{"formula": "KCaCl3", "sg": "Pm-3m", "xc": "r2SCAN+rVV10", "ΔE_hull [meV/atom]": 67, "cohesive energy [eV per atom]": 3.98, "crystal density [g cm⁻³]": 2.05, "measured": "KCaCl3 (chlorocalcite, Pnma): density = 2.155 g/cm³ (calculated from unit cell, X-ray)"}
{"formula": "trigonal NaHgCrCl6", "sg": "P-31c", "xc": "r2SCAN+U+rVV10", "ΔE_hull [meV/atom]": 26, "crystal density [g cm⁻³]": 3.79, "formation energy E_f calculated with spin–orbit coupling (SOC) [eV per atom]": -1.325}
{"formula": "rhombohedral Gd6AmO12", "sg": "R-3", "xc": "r²SCAN", "ΔE_hull [meV/atom]": 0.0, "cohesive energy [eV per atom]": 6.65, "crystal density [g cm⁻³]": 8.27, "formation energy E_f calculated with spin–orbit coupling (SOC) [eV per atom]": -3.505}
{"formula": "triclinic CsKSnTe2Se", "sg": "P-1", "xc": "r2SCAN+rVV10", "ΔE_hull [meV/atom]": 19, "cohesive energy [eV per atom]": 3.07, "crystal density [g cm⁻³]": 4.31, "formation energy E_f calculated with spin–orbit coupling (SOC) [eV per atom]": -0.917}